First-principles data

According to DFT-r2SCAN, KCuHfF7 in Cmcm has a total magnetic moment of 0.00 μB per formula unit.
At the DFT-r2SCAN level, Ti₃CN in No. 12 shows a total magnetic moment of 0.00 μB per formula unit.
At the DFT-r2SCAN level, GaNbRh₂ in No. 139 shows a net magnetic moment of 0.00 μB per formula unit.
According to DFT-r2SCAN, Bi₅TlSr₂ in No. 139 has a total magnetic moment of 0.00 μB per formula unit.
According to AM05, TaRuO₄ in No. 109 (remark: doubtful: the smearing may have much effect on the result) has a magnetic moment per formula unit of 0.23 μB.
At the DFT (LDA) level, PtNi2CuCo4 in P4mm (remark: another spin order may be lower) shows a net moment of 8.27 μB/formula unit.
At the DFT-r2SCAN level, GeSi₇ in No. 215 shows a magnetic moment of 0.00 μB/formula unit.
At the DFT-PBEsol level, MoCrC₂ in No. 123 (remark: another spin order may be lower) shows a total spin moment per formula unit of 1.70 μB.
At the PBEsol+SOC level, full-Heusler InCo₂Fe shows a net magnetic moment of 5.11 μB per formula unit.
At the DFT-r2SCAN level, GaAu₂Mg in No. 194 shows a total magnetic moment of 0.00 μB per formula unit.
At the r²SCAN+rVV10 level, PdNiAs₄ in No. 14 shows a magnetic moment of 0.00 μB/formula unit.
At the DFT-r2SCAN level, AuRb₂ in No. 225 shows a total magnetic moment per formula unit of 0.77 μB.
At the r²SCAN+rVV10 level, Cd₇Ag₂S₈ in No. 115 shows a net magnetic moment of 0.00 μB/formula unit.
At the DFT-r2SCAN level, NiAs-type FeN shows a magnetic moment per formula unit of 0.00 μB.
At the DFT-r2SCAN level, AlCu₂Ti in No. 123 (remark: another spin order may be lower) shows a net moment of 0.94 μB/formula unit.
At the r²SCAN+U level, MnLa₂BaO₆ in No. 63 shows a net moment of 0.00 μB/formula unit.
According to DFT-r2SCAN, V₂SbO₅ in No. 141 (remark: another spin order may be lower) has a net moment per formula unit of 4.30 μB.
At the DFT-r2SCAN level, FeCa₃N₃ in No. 63 (remark: other calculations of this phase find no net moment) shows a magnetic moment of 3.00 μB/formula unit.
According to DFT-PBEsol, IrSrBa₂O₆ in No. 225 (remark: other calculations of this phase find no net moment) has a total spin moment of 2.64 μB per formula unit.
According to DFT-r2SCAN, Ba₁₅V₃₂Sb₂O₁₂₈Se₁₅ in No. 6 has a net magnetic moment of 0.00 μB per formula unit.
At the DFT-PBE level, Pt₃GdSi in No. 99 shows a total spin moment of 0.00 μB/formula unit.
At the DFT-PBEsol level, TiNbB2Cl2 in P3m1 shows a total magnetic moment per formula unit of 0.00 μB.
At the r²SCAN+rVV10 level, IrWSe5 in P21 shows a magnetic moment of 0.00 μB/formula unit.
At the DFT-r2SCAN level, W₃Zn₃O₈ in No. 186 shows a magnetic moment of 0.00 μB per formula unit.